## GeTe<sub>2</sub>Se<sub>2</sub>S<sub>6</sub>O<sub>18</sub>F<sub>6</sub> (space group P-1)
HSE06+D3 results
cell volume V: 555.1 Å³
number of formula units Z: 1

## Pb<sub>2</sub>SSe (space group P4/mmm)
DFT-PBEsol results
cell volume V (4 atoms): 108.4 Å³
volume per atom: 27.10 Å³

## Mn<sub>3</sub>NiAl<sub>4</sub> (space group Pmmm)
DFT-PBEsol results
cell volume V: 96.91 Å³
number of formula units Z: 1

## cesium tetrabromopalladate(II) (Cs<sub>2</sub>PdBr<sub>4</sub>) (space group P4/mmm)
DFT-PBEsol results
cell volume V: 285.7 Å³
number of formula units Z: 1

## rutile stannic oxide
PET-OMat-S (machine-learned potential) results
cell volume V (6 atoms): 75.77 Å³

## SrP (space group C2/m)
WC results
cell volume V: 479.1 Å³
number of formula units Z: 8

## hexachlorobenzene (C<sub>6</sub>Cl<sub>6</sub>)
HSE06+D3 results
cell volume V: 497.3 Å³
number of formula units Z: 2

## tetragonal zirconium oxide
revPBE results
cell volume V (6 atoms): 70.80 Å³

## SrCuSb (space group P6<sub>3</sub>/mmc)
DFT-HSE06 results
cell volume V (6 atoms): 158.1 Å³

## CdHgZn<sub>4</sub>O<sub>6</sub> (space group P3m1)
MACE-MPA-0+D3(BJ) (machine-learned potential) results
cell volume V (Z = 1): 164.2 Å³

## BaSnTe<sub>2</sub> (space group R-3m)
DFT-PBEsol results
cell volume V (hexagonal axes): 441.7 Å³
number of atoms in the cell: 12

## SnGe5C2 (space group Pmm2)
PET-OMat-S (machine-learned potential) results
cell volume V: 140.4 Å³
number of formula units Z: 1

## Ga8AlInAs2P8 (space group C2)
MACE-MPA-0 (machine-learned potential) results
cell volume V: 879.1 Å³
number of atoms in the cell: 40

## GeAsSe (space group C2/m)
rev-vdW-DF2 results
cell volume V (12 atoms): 298.2 Å³

## Cu2As2O7 (space group Fdd2)
r2SCAN+U results
cell volume V: 1060 Å³
number of atoms in the cell: 88

## zinc blende GeSi
DFT-r2SCAN results
cell volume V: 170.6 Å³
number of formula units Z: 4

## TiSi2O6 (space group C222)
PW91 results
cell volume V (18 atoms): 287.6 Å³

## zinc aluminum telluride (ZnAl<sub>2</sub>Te<sub>4</sub>) (space group P-42m)
mBEEF results
cell volume V: 217.6 Å³
number of atoms in the cell: 7
volume per atom: 31.08 Å³

## Magnéli phase V<sub>6</sub>O<sub>11</sub>
DFT-r2SCAN results
cell volume V (34 atoms): 338.6 Å³

## monoclinic ferrocene (C<sub>10</sub>H<sub>10</sub>Fe)
PET-OMAD-S+D3(BJ) (machine-learned potential) results
cell volume V: 356.3 Å³
number of formula units Z: 2

## YTi<sub>2</sub>BiO<sub>6</sub> (space group I4mm)
DFT-r2SCAN results
cell volume V (Z = 2): 313.4 Å³

## CoPdNi4 (space group P3m1)
HISS results
remark: doubtful: the cell isn't fully relaxed
cell volume V (6 atoms): 76.90 Å³

## TiCo2Si (space group Fm-3m)
DFT-HSE06 results
cell volume V: 188.2 Å³
number of atoms in the cell: 16
volume per atom: 11.76 Å³

## NbMoIr<sub>2</sub>Al<sub>4</sub> (space group P-4m2)
DFT-HSE06 results
cell volume V: 121.5 Å³
number of atoms in the cell: 8